Simulation summary

* NaRuO3 in Pnma, No. 62: r2SCAN volume of the conventional unit cell 212.6 Å³, number of formula units Z 4
* Pb3S2Se in P2_1/m, No. 11: PET-MAD-S 1.6 (machine-learned potential) cell volume V 332.0 Å³, number of formula units Z 2, volume per atom 27.67 Å³